[DFT (r2SCAN)] AlYZn in No. 186: conventional cell volume = 123.7 Å³, number of atoms in the cell = 6